First-principles data

Sr5Cu2In (space group I4/mcm) by r2SCAN -> reflectivity for light of wavelength 450 nm 52 %, reflectivity for light of wavelength 550 nm 62 %, reflectivity for light of wavelength 633 nm 59 %, reflectivity for light of wavelength 650 nm 60 %
Rb3CeEr2S6 (space group C2/m) by r²SCAN+rVV10 -> volume per atom 27.4 Å³/atom
(010) strontium thioaluminate surface (space group Fddd), outermost layer half a plane of Sr, subsurface S by r2SCAN -> averaged surface energy E_surf 0.77 J/m^2, occupied surface-state level above the bulk VBM 1.22 eV, mean tensile surface stress τ (in-plane average) 0.0 N/m
NbMoPtAl5 (space group Pmm2) by HSE06 (remark: doubtful: it includes the strain energy of another functional's geometry) -> E_form -0.56 eV per atom
Ag12Ga3Sn (space group P4/mmm) by r2SCAN -> N_4d(EF) of Ag in states/(eV·Ag atom) 0.059, N_4s(EF) of Ga in states/(eV·Ga atom) 0.12, N_4p(EF) of Ga in states/(eV·Ga atom) 0.63, N_5s(EF) of Sn in states/(eV·Sn atom) 0.11, N_5p(EF) of Sn in states/(eV·Sn atom) 0.63
Li2TlAsBr6 (space group R-3) by HSE06 (remark: without LO-TO splitting) -> highest-frequency Γ mode without LO–TO splitting 275 cm⁻¹
In2S3 (001)/BaMoO4 (001) heterostructure by r²SCAN+rVV10 with HSE06 band edges -> VBM of In2S3 relative to BaMoO4 2.28 eV, CBM of In2S3 relative to BaMoO4 -1.32 eV
Y2HfN3 (space group P-3m1), neutral C interstitial, 24-atom cell by r²SCAN+rVV10+SOC -> electronic density of states near the Fermi level (within about 0.4 eV) 0.147 states/eV per atom
Sc6HfZr3 (space group P21/m) by r2SCAN -> unscreened plasma frequency 2.21 eV, rms Fermi velocity ⟨v_F²⟩^(1/2) 2.01 ×10⁵ m/s, resistivity–mean free path product (ρλ) 21.7 ×10⁻¹⁶ Ω m², minimum plasma frequency 1.13 eV, maximum plasma energy ħω_p 3.06 eV, resistivity × MFP along the best axis 12.0 ×10⁻¹⁶ Ω m²
HgZn2S3 (space group Fdd2), S-on-Hg antisite by r²SCAN with HSE06 band edges (remark: further charges may be stable) -> zero-phonon energy for electron capture at a centre of charge +1 1.38 eV, Franck–Condon shift for electron capture at charge +1 0.43 eV, average phonon energy for electron capture in charge state +1 23 meV, lower bound on the HR factor for electron capture at charge +1 18.2, classical barrier for nonradiative electron capture in the +1 charge state 0.54 eV, free-to-bound emission peak (radiative electron capture, initial q = +1) 0.96 eV
Pbcm TlF(100) on Pnna GeAsSe(001) by r²SCAN+rVV10 -> work of separation 0.32 J/m^2, shortest interatomic distance across the interface 3.66 angstrom, interfacial dipole -0.05 eV
copper magnesium tin selenide (space group I-42m) by r2SCAN -> rms vibrational amplitude of copper in the c direction at 298 K 0.150 angstrom, u_rms of Cu perpendicular to c at 298 K 0.139 angstrom, rms vibrational amplitude of magnesium in the c direction at 298 K 0.131 angstrom, u_rms of Mg perpendicular to c at 298 K 0.119 angstrom, rms vibrational amplitude of tin in the c direction at 298 K 0.103 angstrom, u_rms of Sn perpendicular to c at 298 K 0.104 angstrom